monoclinic YScW2N6 (C2/c, monoclinic), temp. 300 K | DFT (r2SCAN) | frequency below which heat is carried (50%): 50 cm-1 | frequency below which heat is carried (90%): 141 cm-1